Simulation summary

At the r²SCAN level, Zr6IrPt (I4/mmm) (remark: metallic, and in good metals electrons carry most of the heat) shows a Pugh's ductility index (B/G) of 2.34, a longitudinal wave speed c_L of 4.58 km s⁻¹, a shear wave velocity of 2.39 km s⁻¹, a Debye-averaged speed of sound of 2.67 km s⁻¹, a θ_D of 291 K and a κ_ph,min of 0.69 W/m-K.
At the r²SCAN+U+rVV10 level, GdMnCl6 (C2) shows an electric field gradient V_zz at Gd of 8.08 ×10²¹ V/m², an EFG asymmetry parameter η at the Gd site of 0.23, a magnitude of C_Q(Gd) of 248 MHz, a highest-frequency Gd NQR line of 125 MHz, an electric field gradient V_zz at Mn of 5.23 ×10²¹ V/m² and an EFG asymmetry parameter η at the Mn site of 0.07.
At the r²SCAN level, Ti in dilute solid solution in NiPdSi2 (P21/m) (remark: it replaces Ni) shows a heat of solution ΔH_sol at the solubility limit of 1.50 eV and a volume difference relative to the pure host of 7.9 Å³ per solute atom.
According to r²SCAN+U, MgFeF4 (C2/c) has a hole effective mass at 21° from [101] of 47 m₀.
According to r²SCAN, La3Zn4Sn4 (C2/m) has a La 5d PDOS per atom integrated over occupied states of 2.4, a band center ε_5d − E_F of occupied La states of -2.13 eV, a La 4f PDOS per atom integrated over occupied states of 0.2, a band center ε_4f − E_F of occupied La states of -1.53 eV, a Zn 3d PDOS per atom integrated over occupied states of 9.9 and a band center ε_3d − E_F of occupied Zn states of -7.77 eV.
According to r²SCAN, MgLa2CN (Cmme) (periodic 2/2 multilayer) has a ρ of 5.342 g/cm³, an avg. NN distance r_NN of 2.269 angstrom, a lattice constant a of 5.484 angstrom, a b-axis length of 13.48 angstrom, a unit-cell parameter c of 11.04 angstrom and an average distance from N to its 6 nearest neighbors of 2.591 angstrom.
According to SevenNet-l3i5+D3(BJ) (machine-learned potential), Sr2Sc2O5 (P4/mmm) has a Hill shear modulus of 33.06 GPa, an E_Hill of 90.66 GPa, an elastic stiffness c11 of 162.8 GPa, an elastic stiffness c12 of 154.3 GPa, an elastic stiffness c13 of 66.28 GPa and an elastic stiffness c33 of 171.8 GPa.
At the r²SCAN level, W3CrB3 (Cmcm) shows an average net Bader charge per W atom of 0.76 e, an average net Bader charge per Cr atom of 0.53 e and an average net Bader charge per B atom of -0.94 e.
At the HSE level, an alpha-tin(311) slab (Fd-3m) (5.9 Å film with H-terminated surfaces) shows a calculated E_g^dir of 2.010 eV. Experiment gives bulk Sn (α, Fd-3m) a band gap of 0.0 eV (0 K).
At the HSE level, Ba2B2O5 (barium pyroborate) (P-1) shows an ion-clamped dielectric constant of 2.77, a n of 1.67, a birefringence of 0.083, a reflectance in the transparent region below the gap of 0.062 and an electronic dipole polarizability of 12.6 Å³ per formula unit.
At the r²SCAN+rVV10 level, Ba2InBiSb (P21/m) shows a band center ε_6s − E_F of occupied Bi states of -11.02 eV, a Bi 6p PDOS per atom integrated over occupied states of 4.0, a band center ε_6p − E_F of occupied Bi states of -2.40 eV, a Sb 5s PDOS per atom integrated over occupied states of 1.7, a band center ε_5s − E_F of occupied Sb states of -9.16 eV and a Sb 5p PDOS per atom integrated over occupied states of 4.6.
At the r²SCAN level, Sr2Pt4AgGe3 (P-4m2) shows a real part of the dielectric constant at a wavelength of 633 nm of -6.5 and an imaginary relative permittivity (2nk) at 633 nm of 11.
According to r²SCAN, Ni7PdSi8 (P-1) (600 K) has a cubic-to-harmonic force ratio in percent at classical thermal displacements of 25 and a percentage share of four-phonon interactions in the scattering of heat-conducting phonons of 5.
At the OFR2 level, CrP4 (C2/c) shows a ΔE_f of -0.3 eV/atom.
According to HSE, SrV2O4 (Pmmn) has a calculated energy band gap of 2.6 eV.
At the r²SCAN+rVV10 level, a sulvanite-type copper tantalum telluride(110) slab shows a γ_surf of 0.7 J/m2.